Cl₄LiMgNa (space group Imma) by r²SCAN + spin-orbit coupling => hole-band spin splitting 0.00 meV, coefficient α of the SOC-induced valence-band spin splitting 0.00 eV Å, magnitude of the conduction-band spin splitting 0.00 meV, spin-splitting parameter α of the conduction band 0.00 eV Å
Ba₃P₂ (space group Ia-3) by r²SCAN + spin-orbit coupling => hole-band spin splitting 0.00 meV, coefficient α of the SOC-induced valence-band spin splitting 0.00 eV Å, magnitude of the conduction-band spin splitting 0.00 meV, spin-splitting parameter α of the conduction band 0.00 eV Å